First-principles data

Ga₃AlP₄ (#38) by GFN1-xTB (tight binding) -> conventional cell volume 355.4 Å³, number of formula units Z 2, volume per atom 22.21 Å³
NaPdUS3 (Cmcm) by DFT (r2SCAN) -> unit-cell volume 518.6 Å³, number of atoms in the cell 24, volume per atom 21.61 Å³
Pb₂Ge₅O₁₂ (#148) by r2SCAN+rVV10 -> conventional cell volume (hexagonal axes) 824.8 Å³, number of formula units Z 3
LuNiGe₂ (#71) by DFT (PBE) -> unit cell volume (Z = 8) 553.6 Å³
Tl₂InGaTe₄ (#121) by r2SCAN+rVV10 -> unit cell volume 510.7 Å³, number of atoms in the cell 16
NaLiUS₃ (#11) by DFT (r2SCAN) -> unit cell volume (12 atoms) 264.7 Å³
LiAlSiO₄ (#7) by hybrid DFT (HSE06) -> unit cell volume 162.5 Å³, number of formula units Z 2, volume per atom 11.61 Å³
Al₃GaPAs₃ (#8) by DFT (r2SCAN) -> unit-cell volume 355.6 Å³, number of formula units Z 2
YScInN₃ (#156) by PET-OMat-S (machine-learned potential) -> unit cell volume 78.44 Å³, number of atoms in the cell 6, volume per atom 13.07 Å³
Nb₃Ti₂Mo (#38) by DFT (r2SCAN) -> unit cell volume 206.5 Å³, number of atoms in the cell 12
Sc₂TiNbGe₂ (#115) by r2SCAN+SOC -> conventional cell volume (6 atoms) 112.4 Å³, volume per atom 18.73 Å³
In₅AlP₄Sb₂ (#156) by DFT (PBEsol) -> unit cell volume (12 atoms) 328.2 Å³